Computed values

1. Mg$_2$HgZnS$_4$ (R3m): DFT (r2SCAN) (remark: without LO-TO splitting) ω$_{max}$(Γ) 400 cm⁻¹
2. PbSn2ZnS4 (Cm), -3% biaxial strain in the (100) plane: DFT (r2SCAN) (remark: without LO-TO splitting) ω$_{max}$(Γ) 327 cm⁻¹